Calculated properties

When FePd8Ag2 [C2/m] is calculated with r2SCAN, the unscreened plasma frequency is 4.31 eV, the r.m.s. Fermi speed is 4.11 ×10⁵ m/s, the ρλ is 15.3 ×10⁻¹⁶ Ω m², the lowest plasma frequency ωp is 3.97 eV, the largest principal plasma frequency is 4.70 eV and the ρ × λ (best axis) is 14.2 ×10⁻¹⁶ Ω m².
We ran PBEsol on As4Te3 [R-3m] and found that its C33 is 69.34 GPa, its C44 is 54.84 GPa, its VRH Poisson's ratio is 0.235, its vL (polycrystal) is 3.991 km/s, its vt (polycrystal) is 2.349 km/s and its Debye temperature from elastic wave velocities is 265.4 K.